Task: estimate the r²SCAN+rVV10 result for Ba2SnTe2S2 [P21/m, #11].
Answer: electron effective mass 0.37 m_e

Task: estimate the r²SCAN+rVV10 result for (H3O)C2O2Cl2F·5H2O [P-1, #2].
Answer: electron effective mass 7.50 m_e

Q: What does DFT-HSE06 give for Mg4Zn3CdTe8 [C2, #5]?
A: The electron effective mass is 0.15 m_e.

Task: estimate the r²SCAN+rVV10 result for Cs2AgPuCl6 [Fm-3m, #225].
Answer: electron effective mass 7.30 m_e

Task: estimate the DFT-r2SCAN result for KSnO2 [P-1, #2].
Answer: electron effective mass 0.70 m_e

Task: estimate the DFT-r2SCAN result for CeAcBeN3 [P21/m, #11].
Answer: electron effective mass 0.94 m_e

Q: What does rMS-RPBEl give for InGa6P5As2 [R3m, #160]?
A: The electron effective mass is 0.10 m_e.

Task: estimate the EV93 result for AuBSe2 [I-42d, #122].
Answer: electron effective mass 0.11 m_e

Q: What does optB88-vdW give for InTaO4 (indium tantalate) [Cmcm, #63] (-2.4% biaxial strain parallel to (001), zero out-of-plane strain)?
A: The electron effective mass is 0.59 m_e.

Q: What does DFT-r2SCAN give for BaPaPO2 [P4mm]?
A: The electron effective mass is 13.00 m_e.

Q: What does DFT (LDA) give for AgCuZnSiSe4 [I-4]?
A: The electron effective mass is 0.08 m_e.

Q: What does r²SCAN+rVV10 give for C13H16Ru [P-1, #2]?
A: The electron effective mass is 8.60 m_e.